{"compound": "tetragonal Hf4TaN4", "space_group": "No. 87", "system": "(0 0 1) surface", "method": "r2SCAN meta-GGA", "surface energy γ [J/m^2]": 1.8}
{"compound": "tetragonal Zr2RuGe2", "space_group": "No. 127", "system": "(1 0 0) surface, d_slab = 6.4 Å", "method": "GGA-PBEsol", "surface energy γ [J/m^2]": 2.1}
{"compound": "tetragonal Y5RuAg4", "space_group": "No. 123", "system": "(1 0 1) surface, d_slab = 10.3 Å", "method": "GGA-PBEsol", "surface energy γ [J/m^2]": 1.4}
{"compound": "monoclinic Y2MnO5", "space_group": "No. 12", "system": "(3 1 0) surface", "method": "r2SCAN meta-GGA", "surface energy γ [J/m^2]": 1.3}
{"compound": "MnIn3Al8Sb12", "space_group": "P1", "system": "(001) surface", "method": "r2SCAN+rVV10", "surface energy γ [J/m^2]": 0.8}
{"compound": "α-GeSe", "space_group": "Pnma", "system": "(100) surface, ending in Ge over Se", "method": "r2SCAN+rVV10", "surface energy γ [J/m^2]": 0.2}
{"compound": "LiAu7Al2", "space_group": "I4/mmm", "system": "(114) surface", "method": "r2SCAN meta-GGA", "surface energy γ [J/m^2]": 0.9}
{"compound": "Be8Cd8Si16BiAs31", "space_group": "P1", "system": "(100) surface", "method": "r2SCAN meta-GGA", "remark": "may be polar", "surface energy γ [J/m^2]": 0.8}